{"formula": "YbNiIn2", "sg": "Cmcm", "xc": "r2SCAN", "energy of cohesion [eV/atom]": 3.34, "total DOS at the Fermi energy [per eV per atom]": 0.86, "bare linear specific-heat coefficient γb [mJ/(mol K²)]": 8.16, "calculated density [g/cm3]": 9.24, "ΔHf (incl. SOC) [eV/atom]": -0.486}
{"formula": "LaCoNiAs2", "sg": "#129", "xc": "r2SCAN", "energy of cohesion [eV/atom]": 4.64, "total DOS at the Fermi energy [per eV per atom]": 0.50, "bare linear specific-heat coefficient γb [mJ/(mol K²)]": 5.85, "calculated density [g/cm3]": 8.05}
{"formula": "La2CoNi3As4", "sg": "#115", "xc": "r2SCAN", "energy of cohesion [eV/atom]": 4.70, "total DOS at the Fermi energy [per eV per atom]": 0.26, "bare linear specific-heat coefficient γb [mJ/(mol K²)]": 6.1, "calculated density [g/cm3]": 7.90}
{"formula": "In8Sn2Bi", "sg": "C2/m", "xc": "r2SCAN", "energy of cohesion [eV/atom]": 2.48, "total DOS at the Fermi energy [per eV per atom]": 0.47, "bare linear specific-heat coefficient γb [mJ/(mol K²)]": 12.1, "calculated density [g/cm3]": 7.39, "ΔHf (incl. SOC) [eV/atom]": 0.064}